First-principles data

- manganese tellurite in #148: r2SCAN+U magnetic moment per formula unit 0.00 μB
- AuNaAs2I8 in #5: DFT (r2SCAN) magnetic moment per formula unit 0.00 μB
- OsSe2 in Pa-3: DFT (r2SCAN) magnetic moment per formula unit 0.00 μB
- MnRuRhGe in F-43m: rMS-RPBEl (remark: other calculations of this phase find no net moment) magnetic moment per formula unit 4.04 μB
- Zn11Rb8GeS16 in #5: DFT (r2SCAN) magnetic moment per formula unit 0.00 μB
- W2BiRbO8 in #15: r2SCAN+rVV10 magnetic moment per formula unit 0.00 μB
- NiUGe in #62: DFT (r2SCAN) magnetic moment per formula unit 0.00 μB
- Na2CoCuAl4Si2 in I4/mmm: DFT (r2SCAN) (remark: the magnetic order is undecided) magnetic moment per formula unit 0.35 μB
- TiF2 in Fm-3m: hybrid DFT (HSE06) (remark: other calculations of this phase find no net moment) magnetic moment per formula unit 2.00 μB
- CdMgSi2As4 in #82: HSEsol magnetic moment per formula unit 0.00 μB
- BiRu2Mn in #225: HISS (remark: another spin order may be lower) magnetic moment per formula unit 4.41 μB
- ScBiBa2O6 in #225: DFT (r2SCAN) magnetic moment per formula unit 0.00 μB
- CdI2-type vanadium ditelluride: r2SCAN+rVV10 (remark: other calculations of this phase find no net moment) magnetic moment per formula unit 1.27 μB
- α-bismuth triborate: hybrid DFT (HSE06) magnetic moment per formula unit 0.00 μB
- As2Te2Se in #14: r2SCAN+D4 magnetic moment per formula unit 0.00 μB
- Rh2HoSi2 in #139: DFT (r2SCAN) (remark: 4f moments left out) magnetic moment per formula unit 0.00 μB
- VCu2AgTe4 in #111: r2SCAN+rVV10 magnetic moment per formula unit 0.00 μB
- Bi3AsTe3 in #11: r2SCAN+rVV10 magnetic moment per formula unit 0.00 μB
- Fe2Si in P-3m1: WC (remark: other calculations of this phase find no net moment) magnetic moment per formula unit 2.01 μB
- Ag2SiO5 in #2: DFT (r2SCAN) magnetic moment per formula unit 0.00 μB
- SnVTi in #164: DFT (PBE) magnetic moment per formula unit 0.00 μB
- Au3V8Li2H7 in #107: DFT (r2SCAN) magnetic moment per formula unit 0.00 μB
- Pd2Y2Ge3 in #63: DFT (r2SCAN) magnetic moment per formula unit 0.00 μB
- C7H7MnN7O in #9: r2SCAN+rVV10 magnetic moment per formula unit 0.00 μB
- Pd7Mn in #65: DFT (r2SCAN) magnetic moment per formula unit 6.58 μB
- Zn4O2NF in #82: DFT (r2SCAN) magnetic moment per formula unit 0.00 μB
- Pt2Ni in #65: AM05 (remark: another spin order may be lower) magnetic moment per formula unit 1.18 μB
- Ru3MnV2 in #123: hybrid DFT (HSE06) (remark: not the ground state) magnetic moment per formula unit 5.08 μB
- FeLaNaH6 in #216: DFT (r2SCAN) magnetic moment per formula unit 0.00 μB
- VTa3P4 in #25: DFT (r2SCAN) magnetic moment per formula unit 0.00 μB
- BiSrSe2 in #166: r2SCAN+rVV10 magnetic moment per formula unit 0.00 μB
- Eu3O4Br in #123: DFT (r2SCAN) (remark: the magnetic order is undecided) magnetic moment per formula unit 18.0 μB